Computed values

Formula, Symmetry, Case, Method, Remark, Result
InSbV2O8, No. 3, on the lattice of BiSbV2O8, DFT (r2SCAN), -, softest optical mode frequency at q = 0 (negative if unstable) -97.79 1/cm
niobium trisulphide-HP, No. 11, "(10-1) face, terminated by S over 2 S", r2SCAN+rVV10, -, "surface relaxation Δz of the outer S atoms (relative to the slab center, outward positive) 0.04 Å"
AlInSc5N7, No. 160, -, PET-OMat-S+D3(BJ) (machine-learned potential), -, compression modulus 204 GPa
CdFeRhSc, No. 119, -, DFT (r2SCAN), doubtful: it relaxed to a cell whose proportions differ from the given one's by over 8%, total magnetic moment per atom 0.6 μB/atom